DFT results

rhombohedral InSb₃SeTe₅ (space group No. 160) | HSE06+D3(BJ) | computed E_g (direct) 0.488 eV
Mg2GeSiAs4 (space group I-4) | CAM-B3LYP | computed E_g (direct) 4.403 eV | G_VRH 37.12 GPa | VRH Young's modulus 93.68 GPa | elastic stiffness coefficient c11 106.0 GPa | elastic stiffness coefficient c12 44.65 GPa | elastic stiffness coefficient c13 50.73 GPa
orthorhombic Mo₂ReTe₈V (space group No. 44), +2% (010) biaxial strain, out-of-plane dimension fixed | evGW@r2SCAN | computed E_g (direct) 1.085 eV
trigonal CoH₆KZn (space group No. 149) | r²SCAN | computed E_g (direct) 2.200 eV
NaTlS (space group P4/nmm) | vdW-DF2 | computed E_g (direct) 1.578 eV
rhombohedral Mg₄Se₅Zn (space group No. 160), under an applied pressure of 6 GPa | HISS | computed E_g (direct) 3.877 eV
triclinic HgMg₂STe₄Zn₂ (space group No. 1) | B1WC | computed E_g (direct) 1.884 eV
tetragonal AsInO₄ (space group No. 82), cell parameters taken from InPO₄ | revTPSS | computed E_g (direct) 3.673 eV